We ran TASK on HfAs<sub>2</sub>O<sub>6</sub>F<sub>2</sub> (P-3m1) and found that its theoretical smallest direct gap is 5.783 eV.
We ran r²SCAN on SrPt<sub>3</sub>Rh<sub>4</sub>O<sub>12</sub> (Im-3) and found that its Curie temperature is 63 K, its mean field temperature is 75 K, its Curie Weiss temperature is 75 K and its magnon bandwidth is 93 meV.
When SmTiGe (I4/mmm) is calculated with r²SCAN, the electrons per atom (filled shells, Sm 5d) is 2.2, the band centre from the Fermi level (filled shells, Sm 5d) is -1.74 eV, the electrons per atom (filled shells, Ti 3d) is 2.8, the band centre from the Fermi level (filled shells, Ti 3d) is -1.41 eV, the electrons per atom (filled shells, Ge 4s) is 1.4 and the band centre from the Fermi level (filled shells, Ge 4s) is -8.45 eV.
We ran r2SCAN+rVV10 on CsBaSb (P6<sub>3</sub>/mmc) and found that its mean Bader charge (Cs) is 0.62 e, its mean Bader charge (Ba) is 1.26 e and its mean Bader charge (Sb) is -1.87 e.
We ran PBEsol+DMFT at 600 K with U = 3.5 eV on Mn3V2O8 (Cmce) (u: 3.5, double counting: following, bands: pbesol, kelvin: 600) and found that its magnetic ions' share of the states at the poorer edge of the gap by DMFT, taken as 0 if there is no gap or a wide band sets it is 5 %.
We ran GGA-PBEsol on LaAuCu4 (F-43m) (remark: doubtful) and found that its density of states within about 0.2 eV of the Fermi level is 0.489 states/eV per atom.
When Mg<sub>6</sub>Cu<sub>2</sub>In (Immm) is calculated with r²SCAN, the nearest neighbours (Cu–Cu) is 2.41 Å, the nearest neighbours (Mg–Cu) is 2.63 Å, the nearest neighbours (Cu–In) is 2.81 Å and the nearest neighbours (Mg–In) is 2.95 Å.
When Ba3Ga2N4 (C2/c) is calculated with r²SCAN, the mean Bader basin volume (Ba) is 24.3 Å³, the mean Bader basin volume (Ga) is 10.2 Å³ and the mean Bader basin volume (N) is 17.1 Å³.
When Ni<sub>9</sub>Zn<sub>2</sub>Al (P4/mmm) is calculated with r²SCAN, the volume is 11 Å³/atom.
When Rb<sub>2</sub>LuScS<sub>4</sub> (P-3m1) (absolute temperature 600 K) is calculated with r2SCAN+rVV10, the frequency below which heat is carried in 100 nm grains (50%) is 71 cm-1 and the frequency below which heat is carried in 100 nm grains (90%) is 186 cm-1.
We ran DFT-LDA on IrNiSi<sub>4</sub> (R-3m) (uniaxial strain ∥ [0001]: +0.8%) and found that its density of states within about 0.2 eV of the Fermi level is 0.224 states/eV per atom, its energy relative to the unstrained cell is 0.590 meV/atom and its uniaxial stress, positive in tension is 1.464 GPa.
We ran r2SCAN+U on Sr2V3O8(OH) (P21/m) and found that its mean field temperature is 56 K, its Curie Weiss temperature is -56 K, its magnon bandwidth is 15 meV and its fastest magnon speed is 6.8 km/s.
We ran r²SCAN on SrCu<sub>2</sub>GaSe<sub>4</sub> (I-42m) and found that its interband ε2 (0.5 eV) is 15, its interband ε2 (0.75 eV) is 6.5, its interband ε2 (1 eV) is 1.4, its interband ε2 (1.25 eV) is 1.7, its interband ε2 (1.5 eV) is 1.8 and its interband ε2 (2 eV) is 3.1.
We ran r²SCAN on ZnAl<sub>4</sub> (I4/m) and found that its reflectance (450 nm) is 89 %, its reflectance (550 nm) is 87 %, its reflectance (633 nm) is 83 % and its reflectance (650 nm) is 82 %.
We ran r2SCAN+rVV10 shifted to the HSE06 gap on rhombohedral KNa2RuCl6 (R3, No. 146) and found that its refractive index at long wavelengths is 1.76, its electronic permittivity is 3.09, its refractive index at 589 nm is 1.83, its birefringence at long wavelengths is 0.020, its birefringence at 589 nm is 0.071 and its onset of direct absorption at 1 per μm is 2.22 eV.
When RhZn<sub>5</sub> (Cmmm) is calculated with r²SCAN, the volume is 14 Å³/atom.
We ran r2SCAN+U on K<sub>4</sub>BaCu<sub>6</sub>O<sub>12</sub> (Cmmm) and found that its net magnetic moment is 0.0 μB/atom.
When LiTiO2 (I41/amd) is calculated with r2SCAN, from the optical spectrum, the plasma energy of the free electrons is 2.75 eV.
When SnMo(PO<sub>4</sub>)<sub>2</sub> (C2/m) is calculated with HSE, the theoretical band gap is 1.9 eV.
When Li<sub>2</sub>CaMg<sub>10</sub> (Fmmm) is calculated with r²SCAN, the plasma frequency is 5.03 eV, the rms Fermi velocity is 6.53 ×10⁵ m/s, the resistivity times mean free path is 13.7 ×10⁻¹⁶ Ω m², the lowest plasma frequency is 4.76 eV, the highest plasma frequency is 5.19 eV and the resistivity times mean free path along best axis is 12.8 ×10⁻¹⁶ Ω m².
We ran r2SCAN+rVV10 on C9H16B9CoP2 (P-1) and found that its elastic constant (C44) is 4.6 GPa, its elastic constant (C55) is 8.0 GPa, its elastic constant (C66) is 5.9 GPa, its elastic constant (C14) is 0.8 GPa, its elastic constant (C15) is 1.0 GPa and its elastic constant (C16) is -1.4 GPa.
When dolomite-type MgSn(BO<sub>3</sub>)<sub>2</sub> is calculated with HSE, the theoretical least direct gap is 5.93 eV.
When Cu3GeSe3S (Cm) is calculated with r²SCAN, the mean Bader basin volume (Cu) is 14.3 Å³, the mean Bader basin volume (Ge) is 15.8 Å³, the mean Bader basin volume (Se) is 26.7 Å³ and the mean Bader basin volume (S) is 23.3 Å³.
We ran r²SCAN on PrBS<sub>3</sub> (Pna2<sub>1</sub>) (absolute temperature 600 K) and found that its frequency below which heat is carried in 100 nm grains (50%) is 44 cm-1 and its frequency below which heat is carried in 100 nm grains (90%) is 118 cm-1.
When Hf3Pd (P4/mmm) is calculated with r²SCAN, the states at the Fermi level is 0.87 per eV per atom.
We ran r2SCAN+rVV10 on Fr<sub>4</sub>ZnAs<sub>2</sub> (R-3m) and found that its mean electron effective mass is 0.23 m_e.
When BiMgO<sub>3</sub> (R3) is calculated with r²SCAN, the strongest infrared line is 317 cm-1, the strongest infrared line's intensity is 618 km/mol, the total infrared intensity is 3988 km/mol and the highest polar longitudinal frequency is 612 cm-1.
We ran HSE on NbW<sub>5</sub> (P-3m1) (remark: without LO-TO splitting) and found that its highest zone-center phonon frequency is 267 cm-1.
We ran r²SCAN on Hf11Ga10 (I4/mmm) and found that its formation energy is -0.6 eV/atom.
When Sc<sub>3</sub>Pd<sub>2</sub>CuAl<sub>3</sub> (P-62m) is calculated with r²SCAN, the volume is 17 Å³/atom.
When BiN<sub>2</sub>F<sub>3</sub> (P2<sub>1</sub>/m) is calculated with r2SCAN shifted to the HSE06 gap + SOC, the refractive index at long wavelengths is 1.61, the electronic permittivity is 2.58, the refractive index at 589 nm is 1.63, the birefringence at long wavelengths is 0.147, the birefringence at 589 nm is 0.158 and the Abbe number is 38.
When K<sub>4</sub>SnPbSe<sub>2</sub>Te<sub>2</sub> (Pm) is calculated with r²SCAN, the hole mass (harmonic mean over directions) is 0.584 m_e and the energy of mixing from K2PbSeTe and K2SnSeTe in the P21/m structure is -0.193 meV/atom.